{"formula": "Cd(BF4)F", "sg": "C2/c", "xc": "r²SCAN shifted to the HSE06 gap", "n (E ∥ b, λ = 589 nm)": 1.38, "index of refraction for 589 nm light polarized perpendicular to the bc-plane": 1.38, "refractive index at 589 nm for light polarized along c": 1.41}
{"formula": "C6H8N10", "sg": "P21/c", "xc": "r²SCAN+rVV10 shifted to the HSE06 gap", "refractive index at 589 nm at 37° to the c axis": 1.55, "n (E ∥ b, λ = 589 nm)": 1.91, "refractive index at 589 nm in a direction 51° from the a axis": 2.03}
{"formula": "Mg3Mo2O8(OH)2", "sg": "P21/c", "xc": "r²SCAN shifted to the HSE06 gap", "refractive index at 589 nm in a direction 4° from the a axis": 1.86, "refractive index approximately perpendicular to (001) at a wavelength of 589 nm": 1.86, "n (E ∥ b, λ = 589 nm)": 1.89}
{"formula": "ZnFe2O4", "sg": "P3m1", "xc": "r²SCAN+U shifted to the HSE06 gap", "ordinary-ray index of refraction at a wavelength of 589 nm": 2.26, "refractive index at 589 nm for light polarized along c": 2.25, "expt.": "ZnFe2O4 (franklinite, Fd-3m): refractive index = 2.36 (at 589 nm), refractive index = 2.36 (at 671 nm, approximate, Li light, natural mineral)"}
{"formula": "Fr3Li2F5", "sg": "Fmm2", "xc": "r²SCAN shifted to the HSE06 gap", "refractive index n_a at 589 nm": 1.57, "n (E ∥ b, λ = 589 nm)": 1.58, "refractive index at 589 nm for light polarized along c": 1.58}
{"formula": "Rb3SmV2O8", "sg": "P-3m1", "xc": "r²SCAN shifted to the HSE06 gap", "ordinary-ray index of refraction at a wavelength of 589 nm": 1.84, "refractive index at 589 nm for light polarized along c": 1.89}
{"formula": "Y3WO6(BO3)", "sg": "P63", "xc": "r²SCAN shifted to the HSE06 gap", "ordinary-ray index of refraction at a wavelength of 589 nm": 2.03, "refractive index at 589 nm for light polarized along c": 2.07}
{"formula": "Ba(O2)F3", "sg": "P-1", "xc": "r²SCAN+rVV10 shifted to the HSE06 gap", "refractive index at 589 nm in a direction 34° from the a axis": 1.50, "refractive index at 589 nm at 25° to the c axis": 1.75, "refractive index at 589 nm in a direction 8° from the b axis": 2.26}
{"formula": "Sr(SH)I", "sg": "P63mc", "xc": "r²SCAN+rVV10 shifted to the HSE06 gap", "ordinary-ray index of refraction at a wavelength of 589 nm": 1.92, "refractive index at 589 nm for light polarized along c": 1.91}
{"formula": "Tl3ScSb2Se6", "sg": "C2/m", "xc": "r²SCAN+rVV10 shifted to the HSE06 gap", "refractive index approximately perpendicular to (001) at a wavelength of 589 nm": 5.00, "refractive index at 589 nm in a direction 5° from the a axis": 5.43, "n (E ∥ b, λ = 589 nm)": 5.54}
{"formula": "C11H12ClFN2O2", "sg": "P-1", "xc": "r²SCAN+rVV10 shifted to the HSE06 gap", "refractive index at 589 nm in a direction 26° from the a axis": 1.54, "refractive index at 589 nm at 15° to the c axis": 1.78, "refractive index at 589 nm in a direction 42° from the b axis": 1.99}
{"formula": "AuPS2", "sg": "Pm", "xc": "r²SCAN+rVV10 shifted to the HSE06 gap", "refractive index at 589 nm at 4° to the c axis": 2.84, "n (E ∥ b, λ = 589 nm)": 2.90, "principal refractive index at 589 nm (axis close to the bc-plane normal)": 2.93}
{"formula": "KLaPuCl6", "sg": "P-31c", "xc": "r²SCAN+rVV10 shifted to the HSE06 gap", "ordinary-ray index of refraction at a wavelength of 589 nm": 2.43, "refractive index at 589 nm for light polarized along c": 1.71}
{"formula": "RbHgF2", "sg": "Pm", "xc": "r²SCAN shifted to the HSE06 gap", "refractive index at 589 nm at 32° to the c axis": 1.64, "n (E ∥ b, λ = 589 nm)": 1.69, "refractive index at 589 nm in a direction 47° from the a axis": 1.89}
{"formula": "NaSr3TaS6", "sg": "R-3c", "xc": "r²SCAN shifted to the HSE06 gap", "ordinary-ray index of refraction at a wavelength of 589 nm": 3.14, "refractive index at 589 nm for light polarized along c": 2.83}
{"formula": "Rb4La3CeSe8", "sg": "R-3m", "xc": "r²SCAN+rVV10 shifted to the HSE06 gap", "ordinary-ray index of refraction at a wavelength of 589 nm": 2.16, "refractive index at 589 nm for light polarized along c": 2.05}
{"formula": "V3Re5", "sg": "P4/mmm", "xc": "DFT-r2SCAN", "589 nm refractive index": 4.271, "193 nm refractive index": 1.022}
{"formula": "FrNa2F3", "sg": "I4/mmm", "xc": "r²SCAN shifted to the HSE06 gap", "ordinary-ray index of refraction at a wavelength of 589 nm": 1.48, "refractive index at 589 nm for light polarized along c": 1.49}
{"formula": "Eu2Nb2O7", "sg": "C2/m", "xc": "r²SCAN shifted to the HSE06 gap", "refractive index at 589 nm at 20° to the c axis": 0.05, "n (E ∥ b, λ = 589 nm)": 0.89, "refractive index at 589 nm in a direction 32° from the a axis": 1.45}
{"formula": "C6H6Br2", "sg": "P3221", "xc": "r²SCAN+rVV10 shifted to the HSE06 gap", "ordinary-ray index of refraction at a wavelength of 589 nm": 1.84, "refractive index at 589 nm for light polarized along c": 2.65}
{"formula": "Fr2SnAs2S6", "sg": "P-3m1", "xc": "r²SCAN+rVV10 shifted to the HSE06 gap", "ordinary-ray index of refraction at a wavelength of 589 nm": 3.03, "refractive index at 589 nm for light polarized along c": 2.30}
{"formula": "alumina", "sg": "Pm", "xc": "r²SCAN shifted to the HSE06 gap", "refractive index at 589 nm in a direction 37° from the a axis": 1.60, "refractive index at 589 nm at 36° to the c axis": 1.62, "n (E ∥ b, λ = 589 nm)": 1.62, "expt.": "Al2O3 (phase not stated): refractive index = 1.77 (at 1000 nm, in the basal plane)"}
{"formula": "C10H15CaNO9P2", "sg": "P-1", "xc": "r²SCAN+rVV10 shifted to the HSE06 gap", "refractive index at 589 nm in a direction 23° from the b axis": 1.56, "refractive index at 589 nm in a direction 33° from the a axis": 1.71, "refractive index at 589 nm at 34° to the c axis": 1.78}
{"formula": "rubidium dichloroiodide", "sg": "R-3m", "xc": "r²SCAN+rVV10 shifted to the HSE06 gap", "ordinary-ray index of refraction at a wavelength of 589 nm": 1.71, "refractive index at 589 nm for light polarized along c": 2.49}